Sn3Zn3Se4Te2 (space group P3m1) by SevenNet-0 (machine-learned potential) => unit-cell volume 377.6 Å³, number of atoms in the cell 12
Ti4MoN3 (space group P63/mmc) by GFN1-xTB (tight binding) => unit-cell volume 184.6 Å³, number of atoms in the cell 16, volume per atom 11.54 Å³